[r²SCAN+rVV10] K3Sm2SbTe6 (C2/m): formation energy from the elements = -1.31 eV/atom
[r²SCAN+rVV10] manganese niobium sulfide Mn₂NbS₆ (C2/m, no. 12): C44 = 40.7 GPa, C55 = 36.5 GPa, C66 = 27.7 GPa, C15 = 12.5 GPa, C25 = 6.0 GPa, C35 = 33.5 GPa
[r²SCAN+U+rVV10] copper manganese oxide CuMn₂O₆ (P3̄1m, no. 162): formation energy from the elements = -1.19 eV/atom
[r2SCAN] Nb-Fe-Rh-Zn compound NbFeRhZn (F4̄3m, no. 216): ⟨μ_spin(Fe)⟩ including induced moments = 1.62 μB
[r2SCAN] Cd₃Zn₅S₄Se₄ (P3m1, no. 156), at a pressure of 6 GPa: me* = 0.17 m0
[r2SCAN] M-type lutetium tantalate (C2/c, no. 15), inner-shell 1s electrons of O atoms, reference: IrO2, in space group 136: binding energy EB (E_VBM = 0) = 528.02 eV, binding energy shift ΔEB = -1.98 eV, initial-state term of the binding energy shift ΔEB = -3.59 eV, final-state relaxation component of ΔBE = 1.61 eV
[r2SCAN] NaBaBiHfO₆ (F4̄3m, no. 216): energy above the convex hull = 45 meV per atom, cohesive energy = 5.30 eV/atom, density = 7.50 g cm⁻³, ΔEf with SOC = -2.371 eV/atom
[SevenNet-0 (machine-learned potential)] Nb₃W₃Mo₃Mn₂Fe (Imm2, no. 44): transverse wave speed cT in a polycrystalline solid = 1.831 km/s, θD^el = 249.0 K
[r²SCAN+rVV10] cesium protactinium selenide Cs₃PaSe₄ (Cmmm, no. 65): volume per atom = 38.7 Å³/atom
[r²SCAN + SOC] barium platinum hafnium oxide Ba₂PtHfO₆ (Fm3̄m, no. 225), negative charge carriers (e⁻): Seebeck coefficient at 300 K and a carrier concentration of 1e+18 cm⁻³ = -644 uV/K, Seebeck coefficient at 300 K and a carrier concentration of 1e+19 cm⁻³ = -445 uV/K, Seebeck coefficient at 300 K and a carrier concentration of 1e+20 cm⁻³ = -248 uV/K, Seebeck coefficient at 300 K and a carrier concentration of 1e+21 cm⁻³ = -81 uV/K
[PBEsol] Ca-Au-Zn-Sn compound CaAuZn₂Sn (Fmm2, no. 42): electronic DOS in a window of about ±0.4 eV centered on the Fermi energy = 0.430 states/eV per atom
[MACE-MPA-0 (machine-learned potential)] MgAl₂SiO₆ (R3̄, no. 148) (remark: without LO-TO splitting): ω_max(Γ) = 785 1/cm
[r2SCAN] Ti-Nb-Ni-Zn compound Ti₂NbNi₂Zn₂ (R3̄m, no. 166): free-carrier plasma energy without interband screening = 3.52 eV, unscreened plasma energy (minimum over polarisation directions) = 3.44 eV, lowest bulk plasmon energy = 13.96 eV, percentage of solar radiation absorbed by an opaque slab = 41 %, daylight transmittance of a 10 nm film = 22 %, hyperbolic bandwidth = 0.00 eV
[r2SCAN] sodium zinc oxide Na₂Zn₂O₃ (P2₁/c, no. 14): b-axis electron effective mass = 0.27 m0, effective mass of electrons in the [101̄] direction = 0.29 m0, effective mass of electrons at an angle of 2° to [101] = 0.31 m0
[HSE06] cubic caesium germanium bromide(2 2 1), terminated by CsBr over GeBr₂, from the bulk band edges: surface electron affinity = 3.15 eV
[r2SCAN] cobalt aluminum boride CoAlB (P6̄2m, no. 189): net magnetization = 0.00 μB/atom